compound; symmetry; functional; result
Sr2FeTaO6; P4/mmm, #123; GGA-PBEsol; "volume of the conventional unit cell 123.3 Å³; number of atoms in the cell 10; volume per atom 12.33 Å³"
CuFeSe2; P-42m; r²SCAN; volume of the conventional unit cell (8 atoms) 171.8 Å³